DFT results

We ran r2SCAN+rVV10 on BiBr6CsPb [P-1] and found that its total magnetic moment per formula unit is 0.00 μB. When Cu2La3Rh2Zn4 [Immm] is calculated with r²SCAN, the magnetic moment is 0.00 μB/formula unit. When HfTe6TiV [P3m1] is calculated with PBE+D3(BJ) (remark: another spin order may be lower), the magnetic moment is 1.18 μB/formula unit. When Ga2PaRh [Cmcm] is calculated with GGA-PBE, the net magnetic moment is 0.00 μB per formula unit. When B4NiYb [Pbam] is calculated with r²SCAN, the total magnetic moment per formula unit is 0.00 μB. When AuCu13Gd14O42 [R-3] is calculated with r²SCAN (remark: the magnetic order is undecided), the magnetic moment per formula unit is 0.00 μB. We ran r2SCAN+rVV10 on Br2CsGeI4RbSn [P21] and found that its net magnetisation is 0.00 μB per formula unit. When C5NbTi5 [C2/m] is calculated with r²SCAN, the net magnetic moment is 0.00 μB/formula unit. When KNaO6OsRu [P63mc] is calculated with r2SCAN+rVV10, the total magnetic moment per formula unit is 0.00 μB. We ran r²SCAN on FeH6Ti [F-43m] and found that its net moment per formula unit is 0.00 μB. We ran GGA-PBE on Ni2Se2Tl [I4/mmm] and found that its net magnetic moment is 0.00 μB/formula unit. When FePd [R-3m] is calculated with GGA-PBE, the total spin moment per formula unit is 3.26 μB. When BiGaMg2Te2 [P63/mmc] is calculated with optB86b-vdW, the magnetic moment per formula unit is 0.00 μB. We ran GGA-PBEsol on O8Ru3Sr2 [C2/m] (remark: other calculations of this phase find no net moment) and found that its total magnetic moment is 1.13 μB/formula unit. We ran r²SCAN on Rb3Ag3Sb2 [R-3m] and found that its net magnetisation is 0.00 μB per formula unit. When BaSnOTe [P4/nmm] is calculated with r²SCAN, the net magnetic moment is 0.00 μB/formula unit. We ran r2SCAN+U on Na2CeUCl8 [P2/m] and found that its total spin moment is 4.00 μB/formula unit. When SnGe2Te3 [P3m1] is calculated with r2SCAN+rVV10, the total magnetic moment per formula unit is 0.00 μ_B. When Na2Pt [P6/mmm] is calculated with GGA-PBE, the net magnetic moment is 0.00 μB per formula unit. We ran r²SCAN on AcO9Ta3 [Pnma] and found that its magnetic moment is 0.00 μB per formula unit. We ran GGA-PBE on F3FeNa [R-3] and found that its total spin moment is 0.00 μB per formula unit. We ran r²SCAN on SiO2N [I41/amd] and found that its net moment is 0.00 μB/formula unit. When TlCdO2Cl [P-3m1] is calculated with rev-vdW-DF2, the magnetic moment is 0.00 μB per formula unit. When Cu5Mn2O6 [P-31m] is calculated with r²SCAN (remark: another spin order may be lower), the total spin moment per formula unit is 6.99 μB.